First-principles data

Compound & Symmetry & Functional & Remark & Result \\
\hline
wurtzite zinc telluride & - & DFT-PBEsol & - & cell volume V (4 atoms) 112.0 Å³ \\
Hg3NBr3 & Pm & PET-OMat-S (machine-learned potential) & - & cell volume 203.0 Å³; number of atoms in the cell 7 \\
hcp vanadium & No. 194 & PET-OMAD-S (machine-learned potential) & - & cell volume (2 atoms) 26.60 Å³ \\
Ga2AlP3 & Imm2 & PET-OMat-S (machine-learned potential) & - & unit cell volume (Z = 2) 250.5 Å³ \\
orthorhombic Nb$_5$Fe & No. 65 & DFT-PBEsol & - & unit cell volume 194.5 Å³; number of atoms in the cell 12 \\
Rb2BaI4 & I-42d & r2SCAN+rVV10 & - & conventional cell volume 1211 Å³; number of atoms in the cell 28; volume per atom 43.24 Å³ \\
monoclinic CeSnBr$_6$ & No. 12 & r2SCAN+rVV10 & - & unit-cell volume 556.6 Å³; number of formula units Z 2; volume per atom 34.79 Å³ \\
tetragonal V$_7$Ir & No. 139 & PET-OMat-S (machine-learned potential) & - & unit cell volume (Z = 2) 215.1 Å³ \\
tetragonal Zn$_2$GeSe$_4$ & No. 121 & PET-MAD-S 1.6+D3(BJ) (machine-learned potential) & - & cell volume V 335.9 Å³; number of formula units Z 2; volume per atom 23.99 Å³ \\
Ti2CN & Cmmm & DFT-PBE & - & volume of the conventional unit cell (Z = 2) 78.69 Å³ \\
TiSnSe2Te2 & C2/m & DFT-PBEsol & - & cell volume 321.0 Å³; number of formula units Z 2 \\
rhombohedral chromic oxide & No. 167 & optB88-vdW & - & volume of the unit cell (hexagonal axes) 289.5 Å³; number of atoms in the cell 30 \\
CoPtSi4 & P4/mmm & DFT-PBEsol & - & volume of the unit cell 84.42 Å³; number of formula units Z 1 \\
tetragonal TiNi$_5$As & No. 123 & SevenNet-0 (machine-learned potential) & - & unit cell volume (Z = 1) 86.89 Å³; volume per atom 12.41 Å³ \\
rhombohedral AuBiSe$_2$ & No. 166 & PET-OMat-S (machine-learned potential) & - & unit cell volume (hexagonal axes, Z = 3) 296.4 Å³ \\
monoclinic Mg$_2$CoNb$_2$O$_8$ & No. 15 & DFT-r2SCAN & - & cell volume (52 atoms) 572.5 Å³ \\
tetragonal EuGa$_4$ & No. 139 & PET-OMat-S (machine-learned potential) & - & cell volume V 209.5 Å³; number of atoms in the cell 10 \\
Fe2CoPt & R3m & EAM (force field) & - & conventional cell volume (hexagonal axes, 12 atoms) 146.4 Å³ \\
NaRa2PuO6 & Fm-3m & DFT-r2SCAN & - & cell volume 648.0 Å³; number of atoms in the cell 40 \\
tetragonal tantalum phosphide & No. 109 & DFT-PBEsol & - & unit cell volume 123.8 Å³; number of atoms in the cell 8 \\
Ge3Si & P-4m2 & DFT-HSE06 & - & cell volume 88.56 Å³; number of formula units Z 1; volume per atom 22.14 Å³ \\
Au2HgSiTe4 & I-42m & MACE-MPA-0+D3(BJ) (machine-learned potential) & - & unit cell volume (Z = 2) 488.4 Å³ \\
orthorhombic silicon dioxide & No. 62 & DFT-r2SCAN & - & volume of the unit cell 100.8 Å³; number of atoms in the cell 12 \\
tetragonal HfTi$_2$AlB & No. 123 & DFT-r2SCAN & - & cell volume V 82.63 Å³; number of atoms in the cell 5 \\
BiCoO2S & P4mm & DFT-PBE & doubtful & conventional cell volume (5 atoms) 75.55 Å³ \\
tetragonal Mg$_5$CdPt$_4$Au$_2$ & No. 139 & DFT-r2SCAN & - & cell volume V (24 atoms) 393.6 Å³ \\
monoclinic Mg$_2$Sn$_2$Se$_3$Te$_3$ & No. 8 & DFT-PBE & - & volume of the unit cell 590.1 Å³; number of atoms in the cell 20 \\
cubic magnesium stannide & - & SCAN & - & unit-cell volume 308.8 Å³; number of formula units Z 4 \\
Sn2GeSeTe2 & P3m1 & DFT-PBE & - & unit cell volume (6 atoms) 178.2 Å³; volume per atom 29.70 Å³ \\
orthorhombic Ba$_2$SnTiSe$_6$ & No. 25 & DFT-PBE & - & unit cell volume (Z = 1) 312.1 Å³; volume per atom 31.21 Å³ \\
CdHgS2 & Cm & DFT-r2SCAN & - & unit cell volume 411.3 Å³; number of atoms in the cell 16 \\
orthorhombic HfZr$_2$MoN$_4$ & No. 47 & SevenNet-l3i5 (machine-learned potential) & - & volume of the conventional unit cell (8 atoms) 94.03 Å³; volume per atom 11.75 Å³ \\